Computed values

[r²SCAN] TlSc3O5 (space group Cmcm): cell volume V (Z = 4) = 529.2 Å³
[HSE12s] ReAlB4 (space group P6/mmm): cell volume V = 50.22 Å³, number of atoms in the cell = 6
[r²SCAN] Cs3FeS4 (space group I4/mmm) (remark: not the ground state): unit cell volume (16 atoms) = 569.2 Å³, volume per atom = 35.58 Å³
[SevenNet-0 (machine-learned potential)] NbCr2RuCN (space group Pm) (remark: doubtful: it relaxed to a cell whose proportions differ from the given one's by over 8%): unit cell volume (Z = 2) = 136.8 Å³
[GGA-PBEsol] Fe2GeSi (space group P4/mmm): cell volume V = 43.68 Å³, number of formula units Z = 1, volume per atom = 10.92 Å³
[r²SCAN] SnGe2Te3 (space group Cm): cell volume V (Z = 2) = 356.8 Å³, volume per atom = 29.73 Å³
[r²SCAN] TbPdAs (space group Pnma): volume of the conventional unit cell (12 atoms) = 231.5 Å³
[HSE] IrRu (space group Pm-3m) (remark: doubtful): conventional cell volume (2 atoms) = 29.54 Å³